amorphous Si<sub>0.75</sub>B<sub>0.25</sub>O<sub>1.875</sub>
functional: r2SCAN+rVV10
remark: a learned potential made the glass
mass density (ρ): 2.145 g/cc
tensile modulus: 52.916 GPa
⟨CN_cation⟩: 3.745
average nearest-neighbor bond length: 1.570 Å
formation energy: -2.860 eV/atom